Calculated properties

formula  symmetry  functional  result
CsSnVF6  No. 74  r²SCAN+U  unit cell volume (Z = 4) 640.8 Å³
HfTaNb2N4  P3m1  DFT (PBEsol)  unit cell volume (Z = 1) 85.21 Å³; volume per atom 10.65 Å³
Li2GeO3  No. 36  optB86b-vdW  unit cell volume (24 atoms) 257.5 Å³; volume per atom 10.73 Å³
InGaSc2N4  No. 111  PET-OMAD-S+D3(BJ) (machine-learned potential)  cell volume 107.9 Å³; number of formula units Z 1
InGa4P5  No. 119  DFT (PBEsol)  unit-cell volume 422.0 Å³; number of atoms in the cell 20
HgZnSSe  No. 156  DFT (PBEsol)  conventional cell volume 287.0 Å³; number of atoms in the cell 12
Ge3As4  P63/m  DFT (PBEsol)  cell volume (14 atoms) 368.1 Å³; volume per atom 26.30 Å³
Cu4TiSe4  No. 121  PET-OMat-S (machine-learned potential)  unit cell volume (Z = 2) 363.8 Å³
HfNbSi2CGe3  No. 8  DFT (PBEsol)  conventional cell volume 264.6 Å³; number of atoms in the cell 16
K2TlBr3  No. 71  DFT (PBEsol)  cell volume V (12 atoms) 420.8 Å³; volume per atom 35.07 Å³
chernovite (YAsO4)  -  SCAN  cell volume V (Z = 4) 313.2 Å³
Fe2Co3Al  P4/mmm  PET-OMat-S (machine-learned potential)  unit cell volume 69.50 Å³; number of atoms in the cell 6
AgNiCl3  R-3c  r²SCAN+rVV10  unit cell volume (hexagonal axes, 30 atoms) 579.6 Å³; volume per atom 19.32 Å³
Pd3Zn2O8  No. 12  DFT (PBEsol)  cell volume (Z = 2) 290.5 Å³
CuRuF6  No. 2  r²SCAN+U  cell volume 99.20 Å³; number of atoms in the cell 8
C2N2Te3  No. 62  rVV10  cell volume V 714.0 Å³; number of atoms in the cell 28